First-principles data

Task: estimate the r2SCAN+rVV10 result for ordered Cs0.6Na0.4Cl [Immm, orthorhombic].
Answer: hole effective mass along [010] 1.8 mₑ, mh* along a 3.4 mₑ and hole effective mass along the c axis 31 mₑ